Computed values

compound	space group	functional	calculated smallest vertical gap minus fundamental gap at the TASK level [eV]
MgCdSi2P4	I-4	TASK	0.00
Ag2SiSe3	P21/c, No. 14	TASK	0.12
Ga2GeTe	I-42d, No. 122	TASK	0.00
RbAgHfSe3	P21/m	TASK	0.08